Calculated properties

Crystal; Symmetry; Case; Functional; Remark; Result
Ta5V5Ru2; Pmmm; 1 + 1 superlattice; HSE06; -; calculated E_g 0.00 eV
YBiO2S; P3m1; on the lattice of LaBiO2S; PBEsol; -; calculated E_g 2.30 eV
C14H16N2O6; P21/c; -; r²SCAN+rVV10; -; cell volume per atom 8.8 Å3/atom
EuAlF5; Immm; -; r2SCAN; -; "mean Bader effective charge Q_B of Eu 1.73 e; mean Bader effective charge Q_B of Al 2.65 e; mean Bader effective charge Q_B of F -0.88 e"
TiS3; P2_1/m; fluorine atom occupying a sulfur lattice site, 2e Wyckoff site, (x, y, z) = (0.74, 0.25, 0.45); HSE06; further charges may be stable; "ε(+/0) − E_v 1.00 eV; E_c − ε(+/0) 0.09 eV"
UReB3; P6_3/mmc; -; r2SCAN; -; "CIE L* 78; redness (a*) 1; CIELAB b* 1; C*_ab 1"
Au2SnTe3; C2/m; -; r²SCAN+rVV10; -; cell volume per atom 29.7 Å3/atom
Sr3Zr2Nb2O12; R-3m; -; r2SCAN; -; "Pugh's ductility index (B/G) 1.84; P-wave velocity V_P 7.78 km/s; shear-wave speed c_s 4.37 km/s; average elastic wave velocity v_m 4.86 km/s; Debye temperature 600 K; κ_ph,min 1.6 W/(m K)"
tetragonal BaWO4; -; -; AMSET (on r²SCAN's bands); -; "photodiode electron mobility μ_n 1.8 cm² V⁻¹ s⁻¹; μ_p in the photodiode 0.9 cm² V⁻¹ s⁻¹"
SnCdSeTe; Pmc21; on the lattice of SnGeSeTe; SCAN+rVV10; -; D(E) averaged from about 0.2 eV below to about 0.2 eV above E_F 0.122 states/eV per atom
CdPb3S3Se; Pmmm; -; r2SCAN; -; m_e* 0.31 m0
Rb4AgAu3; Im-3m; -; HSE06 with spin-orbit coupling; -; calculated E_g 0.00 eV